DFT results

Compound & Symmetry & System & Method & Computed electronic band gap of the surface [eV] \\
\hline
La$_2$HfVN$_5$(100) surface & #36 & terminated by La$_2$HfVN$_5$ over La$_2$HfVN$_5$ & DFT (r2SCAN) & 1.25 \\
AuAlSe$_2$(211) surface & #84 & terminated by Al over Se & r2SCAN+rVV10 & 2.62 \\